Simulation summary

YHg3 (space group P63/mmc) / r²SCAN / plasma frequency 5.2 eV / RMS Fermi speed 0.73 ×10⁶ m/s / electronic density of states N(EF) for both spin directions 0.45 per eV per atom / Eliashberg coupling constant λ 0.60 / transport electron-phonon coupling constant 0.61 / phonon energy at which the cumulative transport electron-phonon coupling reaches half its total 6.3 meV
La1 Pt3 Sn1 (space group P4mm, no. 99), neutral lanthanum interstitial (La_i), 30-atom cell, from the pure elements / r²SCAN / formation energy -0.82 eV
amorphous As10In8P7Se75 / r2SCAN with HSE06's shift (remark: a learned potential made the glass) / refractive index at 1550 nm 2.750
Pb2Re2O9 (space group P-1) / r²SCAN / incompressibility 14 GPa
BaRuO5 (space group R-3c) / r²SCAN / basal-plane hole effective mass 2.7 m₀
Mg3 S1 Se2 (space group Cc, no. 9), self-localized electron / r2SCAN+rVV10 (remark: no self-trapped carrier was found) / trapping energy 0.00 eV
B4 Fe2 Mn9 Th3 (space group P6/mmm, no. 191) / r²SCAN / net magnetic moment μ 1.54 Bohr magnetons per atom
In2HfF6 (space group C2/m) / r2SCAN+rVV10 / energy above the ground-state hull 63 meV atom⁻¹ / cohesive energy per atom 4.99 eV per atom / density 5.33 g/cc / ΔEf with SOC -3.064 eV per atom
alpha-Al2O3, carbon-titanium pair (CAl–TiAl) / r²SCAN (remark: C_Al–Ti_Al(-3) has rearranged away from the named sites; the host may rearrange around C_Al(-3)) / complex binding energy (C_Al^3- + Ti_Al^0 → (C_Al-Ti_Al)^3-, positive = bound) 1.75 eV
K2 O1 (space group Pnma, no. 62) / r²SCAN / formation energy -1.16 eV per atom; vs lab value: K2 O1 (Fm-3m): formation enthalpy -1.249 eV/atom (298 K)
As1 Ca1 Pt1 (space group I4_1md, no. 109), neutral vacant calcium site (VCa), site 4a at 0 0 0.17, Ca-rich / r²SCAN / E_f (unrelaxed) 4.22 eV / total moment difference (final − initial) 0.0 Bohr magnetons
Se1 Ti3 (0 1 0) (space group Cmcm, no. 63), 4.7 Å film / mBEEF / DOS within ~0.2 eV of EF 0.895 states/eV per atom
Cr1 F8 In2 Sr1 (space group P-1, no. 2) / r2SCAN+U / average Bader volume per Sr atom 16.3 Å³ / average Bader volume per In atom 17.8 Å³ / average Bader volume per Cr atom 12.5 Å³ / average Bader volume per F atom 14.5 Å³
Er2 Mg3 Ru1 (space group P4/mmm, no. 123) / r²SCAN / plasma energy ħω_p along a 4.9 eV / Drude plasma energy ħω_p in the c direction 5.0 eV
LiCaTmF6 (space group P42nm), Ca on Tm's site, in the growth that favours it most / r2SCAN with HSE06 band edges (remark: further charges may be stable) / defect formation energy at mid-gap -1.18 eV
Mg1 Pb2 S5 Sn1 (space group Cmc2_1, no. 36) / r2SCAN+rVV10 / average Bader volume per Pb atom 24.4 Å³ / average Bader volume per Mg atom 5.9 Å³ / average Bader volume per Sn atom 17.5 Å³ / average Bader volume per S atom 28.4 Å³
Ge-Se-Te glass (39 at.% Se and 16 at.% Te, balance Ge) / r2SCAN+rVV10 (remark: a learned potential made the glass; this method failed its lab check; its conductivities tend to be low) / thermal conductivity at 300 K from Allen-Feldman theory 0.173 W/m-K / thermal diffusivity coefficient at 300 K 0.125 mm²/s
Fe1 In2 Se4 (space group I-42m, no. 121) / r2SCAN+rVV10 / net magnetic moment μ 0.00 Bohr magnetons per atom
Mg3 S4 Se2 Zn3 (space group P3m1, no. 156), zinc-site antimony (SbZn) (site 2 of 3), 1 in 12 / r²SCAN / unit cell dimension a 4.010 Å / unit-cell parameter c 19.62 Å / average nearest-neighbor distance at the 4-coordinate dopant site 2.761 Å / atomic volume change ΔΩ/Ω0 2.426 %
AlSb(100) (F-43m)/CuPN2(101) (I-42d) stack / r2SCAN+rVV10 with HSE06 band edges / valence band discontinuity ΔEv (positive if higher in the film) 0.51 eV / conduction band discontinuity ΔEc (positive if higher in the film) -1.22 eV
3C-SiC, interstitial chromium diffusion, singly positive, unpaired electrons: 5 / r²SCAN (remark: this method missed its lab check) / three-dimensional diffusion barrier 3.04 eV
Al2 Si1 Te6 (space group C2/c, no. 15) / r2SCAN+rVV10 / V/N 36.7 Å³ per atom
LiBiF6 (space group R-3) / r²SCAN / mean net atomic charge of Li from Bader analysis 0.93 e / mean net atomic charge of Bi from Bader analysis 3.04 e / mean net atomic charge of F from Bader analysis -0.66 e
Hg2Cr2O8·H2O (space group C2/c, no. 15), hole-type charge carriers / r2SCAN + spin-orbit coupling (remark: The holes are so heavy that they may hop rather than move in bands, which the calculation assumes) / S (900 K, doping 1e+18 cm⁻³) 807 μV K⁻¹ / S (900 K, doping 1e+19 cm⁻³) 609 μV K⁻¹ / S (900 K, doping 1e+20 cm⁻³) 410 μV K⁻¹ / S (900 K, doping 1e+21 cm⁻³) 211 μV K⁻¹
alpha-NbO2 (space group I4_1/a, no. 88), n-type conduction / r2SCAN + spin-orbit coupling (remark: The undoped crystal's own electrons and holes change the coefficient by 10 μV/K or more up to 10¹⁹ per cm³ at 600 K and up to 10²⁰ at 900 K, and the second set's often at heavier doping and lower temperature too. Those values hang on the gap, and on giving electrons and holes the same relaxation time. r2SCAN usually makes a gap too narrow. HSE06 gives these bands a gap of 1.49 eV) / S (900 K, doping 1e+18 cm⁻³) -219 μV K⁻¹ / S (900 K, doping 1e+19 cm⁻³) -278 μV K⁻¹ / S (900 K, doping 1e+20 cm⁻³) -394 μV K⁻¹ / S (900 K, doping 1e+21 cm⁻³) -228 μV K⁻¹
MgHgSe2 (space group P-4m2), self-trapped hole / r2SCAN+rVV10 (remark: no self-trapped carrier was found) / trapping energy 0.00 eV
Ce3 K3 Mg1 Se8 (space group R-3m, no. 166) / HSE06 / calculated band gap Eg 1.37 eV
S1 Se9 Ta4 W1 (space group R3m, no. 160) / r2SCAN+rVV10 / formation energy -0.89 eV per atom
Te (1 1 1) (space group Pm-3m, no. 221), 10.9 Å film / r²SCAN / surface ionization potential (IP) 5.54 eV; vs lab value: Te (P3121): surface ionisation energy 4.9 eV (photoemission threshold)
Ca1 Cl8 Pb2 Sr1 (space group P2/m, no. 10) / r2SCAN shifted to the HSE06 gap + spin-orbit coupling / principal refractive index at 589 nm (axis inclined 30° to c) 1.88 / principal refractive index at 589 nm (30° from a) 1.92 / index of refraction along b at a wavelength of 589 nm 1.94
CsBaMnO4 (space group Pnma) / r2SCAN+U / energy above the ground-state hull 0.0 meV atom⁻¹ / density 5.10 g/cc
Gd2 O5 Ti1 (space group P2_1/c, no. 14), at 600 K / r²SCAN / a-axis phonon thermal conductivity κph 1.6 W/m-K / κL,b 2.1 W/m-K / c-axis lattice thermal conductivity 1.7 W/m-K